{"formula": "O₄Pb₂Th", "sg": "I4/mmm, #139", "case": "(001) surface, against: GaAs", "xc": "band alignment (HSE06, as a correction to r2SCAN+rVV10)", "ΔEc relative to GaAs (HSE06, most stable surface) [eV]": 1.95, "HSE06 hole injection barrier from GaAs at the lowest-energy surface [eV]": -0.54, "HSE06 min(CBO, VBO) vs. GaAs [eV]": -0.54}